Computed values

When Pb3US6 [P21/c] is calculated with r2SCAN+rVV10, the volume of the unit cell (20 atoms) is 519.0 Å³. We ran r²SCAN on Au3NbSe4 [P-43m, #215] and found that its unit cell volume is 222.8 Å³ and its number of atoms in the cell is 8. We ran r²SCAN on ZrPt5Al [Cmmm, #65] and found that its cell volume is 436.8 Å³ and its number of atoms in the cell is 28. When KBa2Bi3O9 [P-3m1, #164] is calculated with r²SCAN, the unit cell volume (Z = 1) is 239.7 Å³ and the volume per atom is 15.98 Å³.